Calculations on CsAuBr₃ [I4/mmm, No. 139] (on the lattice of CsAuI3) with PBEsol (remark: doubtful) yield an average first-shell bond length around the Br site of 2.453 Å.